{"formula": "Nb3CrAl2C2", "sg": "P3m1", "xc": "PBEsol", "volumetric mass density [g/cm³]": 6.297, "average distance from each atom to its closest neighbor [Å]": 2.265, "lattice parameter a [Å]": 3.040, "length of lattice vector c [Å]": 13.47, "average nearest-neighbor distance at the 3-coordinate Nb site [Å]": 2.163}